SbP4O12 (space group P21); r2SCAN; electrons per atom (filled shells, Sb 5s): 1.3; band centre from the valence band top (filled shells, Sb 5s): -7.54 eV; electrons per atom (filled shells, Sb 5p): 1.2; band centre from the valence band top (filled shells, Sb 5p): -7.19 eV; electrons per atom (filled shells, P 3p): 1.0; band centre from the valence band top (filled shells, P 3p): -6.97 eV
TlNpGeSe3 (space group P21/m); r2SCAN+rVV10; electrons per atom (filled shells, Ge 4s): 1.7; band centre from the valence band top (filled shells, Ge 4s): -8.00 eV; electrons per atom (filled shells, Ge 4p): 2.1; electrons per atom (filled shells, Se 4p): 4.4; band centre from the valence band top (filled shells, Se 4p): -3.17 eV